{"compound": "Cs2AuAsI6", "space_group": "P4/mmm", "method": "r2SCAN", "cell volume [Å³]": 405.5, "number of atoms in the cell": 10}
{"compound": "Cs2PdCdBr6", "space_group": "I4/mmm", "method": "LAK", "cell volume V [Å³]": 698.8, "number of formula units Z": 2, "volume per atom [Å³]": 34.94}
{"compound": "InBP2", "space_group": "P-4m2", "method": "PBE", "cell volume V [Å³]": 72.28, "number of formula units Z": 1}
{"compound": "LaIrAu", "space_group": "P-6m2", "method": "PBEsol", "unit cell volume [Å³]": 67.86, "number of formula units Z": 1}
{"compound": "Al2S3", "space_group": "Cc", "method": "WC", "unit-cell volume (Z = 4) [Å³]": 424.1}
{"compound": "Ta2MoC3", "space_group": "P63/mmc", "method": "r2SCAN", "conventional cell volume (Z = 2) [Å³]": 129.7, "volume per atom [Å³]": 10.81}
{"compound": "Li2LaIn", "space_group": "Fm-3m", "method": "PBEsol+D3(BJ)", "volume of the unit cell (Z = 4) [Å³]": 325.6}
{"compound": "Ti6CrFe5N2", "space_group": "Imma", "method": "r2SCAN", "cell volume [Å³]": 689.4, "number of atoms in the cell": 56}